formula & symmetry & case & theory & highest power factor normalised by the relaxation time at 300 K [×10¹⁰ W/(m K² s)] & highest power factor normalised by the relaxation time at 600 K [×10¹⁰ W/(m K² s)] & highest power factor normalised by the relaxation time at 900 K [×10¹⁰ W/(m K² s)] \\
\hline
monoclinic lithium barium aluminum sulfide (LiBa$_2$AlS$_4$) & P2$_1$/m, no. 11 & p-type carriers & HSE06 + SOC & 9.4 & 20 & 29 \\